{"compound": "Fe6CoMn2Ni3", "space_group": "P4mm", "method": "DFT (PBEsol)", "remark": "doubtful", "cell volume [Å³]": 127.1, "number of formula units Z": 1}
{"compound": "tetragonal BiMgCs", "space_group": "P4/nmm", "method": "DFT (r2SCAN)", "volume of the conventional unit cell [Å³]": 232.1, "number of formula units Z": 2}
{"compound": "rhombohedral Zn3Mg5SSe7", "space_group": "R3m", "method": "vdW-DF-cx", "unit cell volume (hexagonal axes) [Å³]": 1213, "number of formula units Z": 3}
{"compound": "hcp Gd", "method": "optB86b-vdW", "volume of the unit cell [Å³]": 62.84, "number of atoms in the cell": 2, "volume per atom [Å³]": 31.42}
{"compound": "monoclinic HgRbBr3", "space_group": "C2/m", "method": "DFT (r2SCAN)", "volume of the conventional unit cell [Å³]": 744.0, "number of formula units Z": 4}
{"compound": "orthorhombic Co2Lu3Si3", "space_group": "Cmcm", "method": "DFT (r2SCAN)", "unit cell volume (32 atoms) [Å³]": 541.8}
{"compound": "tetragonal InBaAs", "space_group": "P4/nmm", "method": "r2SCAN+rVV10", "cell volume V (6 atoms) [Å³]": 206.8}
{"compound": "monoclinic Mg2GeSiP4", "space_group": "Pc", "method": "DFT (r2SCAN)", "unit-cell volume [Å³]": 344.8, "number of atoms in the cell": 16}
{"compound": "β-SbO2", "space_group": "C2/c", "method": "DFT (PBEsol)", "unit-cell volume (24 atoms) [Å³]": 308.5, "volume per atom [Å³]": 12.85}
{"compound": "TiNbSb", "space_group": "I4/mmm", "method": "rev-vdW-DF2", "cell volume [Å³]": 236.5, "number of formula units Z": 4}
{"compound": "triclinic AuCuGeSe3", "space_group": "P-1", "method": "r2SCAN+rVV10", "unit cell volume [Å³]": 277.9, "number of atoms in the cell": 12}
{"compound": "tetragonal Be2LiBS4", "space_group": "I-4", "method": "DFT (r2SCAN)", "unit-cell volume [Å³]": 232.0, "number of formula units Z": 2, "volume per atom [Å³]": 14.50}
{"compound": "orthorhombic BiBa7S5", "space_group": "Cmcm", "method": "r2SCAN+rVV10", "unit cell volume (52 atoms) [Å³]": 1864, "volume per atom [Å³]": 35.84}
{"compound": "orthorhombic Al4PAs3", "space_group": "Amm2", "method": "DFT (r2SCAN)", "cell volume V [Å³]": 355.9, "number of atoms in the cell": 16}
{"compound": "orthorhombic AlGaCu2O4", "space_group": "Pnnm", "method": "DFT (PBEsol)", "unit cell volume [Å³]": 167.0, "number of formula units Z": 2, "volume per atom [Å³]": 10.44}
{"compound": "MgHg2PbS4", "space_group": "P3m1", "method": "DFT (PBEsol)", "unit-cell volume [Å³]": 427.0, "number of formula units Z": 2}
{"compound": "V2W", "space_group": "Fd-3m", "method": "DFT (r2SCAN)", "cell volume V (24 atoms) [Å³]": 337.2}
{"compound": "hexagonal InTi4GeN2", "space_group": "P-6m2", "method": "DFT (PBEsol)", "unit cell volume [Å³]": 105.9, "number of formula units Z": 1}
{"compound": "monoclinic AgGeTeS", "space_group": "Cm", "method": "r2SCAN+rVV10", "cell volume (Z = 2) [Å³]": 199.4, "volume per atom [Å³]": 24.92}
{"compound": "tetragonal Ir2LaB2N", "space_group": "I4/mmm", "method": "LAK", "unit cell volume [Å³]": 156.9, "number of atoms in the cell": 12}
{"compound": "MgAl4", "space_group": "I4/mmm", "method": "DFT (r2SCAN)", "cell volume V [Å³]": 170.2, "number of atoms in the cell": 10, "volume per atom [Å³]": 17.02}
{"compound": "orthorhombic TiBrCl3", "space_group": "Pmn2_1", "method": "r2SCAN+rVV10", "unit cell volume (Z = 2) [Å³]": 302.9}
{"compound": "orthorhombic PbHgCu2S2Te2", "space_group": "Fmm2", "method": "DFT (r2SCAN)", "unit cell volume (32 atoms) [Å³]": 848.8}
{"compound": "monoclinic ZnBi4O9", "space_group": "P2/c", "method": "DFT (r2SCAN)", "unit cell volume (28 atoms) [Å³]": 403.8}